Formula	Symmetry	Functional	Result
MgSiZn	P-62m	DFT (LDA)	cell volume 143.5 Å³; number of atoms in the cell 9
AlF6Ga	R-3	DFT-r2SCAN	volume of the unit cell (hexagonal axes, 24 atoms) 266.4 Å³; volume per atom 11.10 Å³